Calculated properties

Within r²SCAN with HSE06 band edges, an oxygen substitutional on phosphorus (O(P)) in FeSi4P4 [P1, #1] (site 1a at 0.76 0.64 0.56) is found to have a transition level above valence band (+1/0) of 1.40 eV, a transition level below conduction band (+1/0) of 0.47 eV, a transition level above valence band (0/-1) of 1.51 eV and a transition level below conduction band (0/-1) of 0.36 eV.
Ba2Sc2O5 [P4/mmm, #123] (at 20 GPa) was studied in r2SCAN meta-GGA, where its shear modulus (Hill average) equals 68.72 GPa, its Young's modulus (Hill average) equals 184.4 GPa, its elastic constant C11 equals 302.6 GPa, its elastic constant C12 equals 218.8 GPa and its elastic constant C13 equals 132.9 GPa.
Holes in Pb(OH)I [Pnma] was studied in r²SCAN with spin–orbit coupling, where its Seebeck coefficient at 900 K (doping 1e+18 per cm³) equals 789 μV/K, its Seebeck coefficient at 900 K (doping 1e+19 per cm³) equals 590 μV/K, its Seebeck coefficient at 900 K (doping 1e+20 per cm³) equals 394 μV/K and its Seebeck coefficient at 900 K (doping 1e+21 per cm³) equals 208 μV/K.
Sc3Zr3CuTe2 [P-62m, #189] was studied in r2SCAN meta-GGA, where its energy of formation equals -0.6 eV per atom.
O vacancy in rhombohedral LaAlO3 [R-3c] was studied in r²SCAN with HSE06 band edges (remark: further charges may be stable), where its zero phonon line (hole capture at charge +1) equals 3.50 eV, its relaxation energy (hole capture at charge +1) equals 1.11 eV, its mean phonon energy (hole capture at charge +1) equals 63 meV, its lower bound on the Huang Rhys factor (hole capture at charge +1) equals 17.6, its classical barrier to nonradiative capture (hole capture at charge +1) equals 1.29 eV and its emission peak if radiative (hole capture at charge +1) equals 2.39 eV.
Within r²SCAN+rVV10 shifted to the HSE06 gap, Cs3RbCd2Cl8 [P-3m1] is found to have an onset of direct absorption at 1 per μm of 5.55 eV, a theoretical onset above band gap of 0.02 eV, an onset of direct absorption at 10 per μm of 6.17 eV, a direct absorption at 589 nm of 0.00 per μm and an efficiency of an ideal solar cell 0.5 μm thick by direct absorption of 0.0 %.
Within r2SCAN meta-GGA, Ti2TaN3 [I4/mmm, #139] is found to have a density of states within about 0.2 eV of the Fermi level of 0.423 states/eV per atom, a shear modulus (Hill average) of 181.4 GPa, a Young's modulus (Hill average) of 455.7 GPa, an elastic constant C11 of 541.9 GPa, an elastic constant C12 of 250.3 GPa and an elastic constant C13 of 139.1 GPa.
C10H18N4O6 [P-1, #2] was studied in r²SCAN+rVV10, where its energy above hull equals 121 meV/atom, its cohesive energy equals 4.58 eV/atom and its density equals 1.55 g/cm³.